| Formula | Method | Result |
|---|---|---|
| P-6m2 NbN(10-10) on Fm-3m PbS(100) | r2SCAN+rVV10 | shortest interatomic distance across the interface 3.07 angstrom; potential step due to the interface dipole 1.08 eV |
| InGaP2(001) [zincblende (100)]/Ba2NF(10-14) | r2SCAN+rVV10 | shortest interatomic distance across the interface 1.85 angstrom |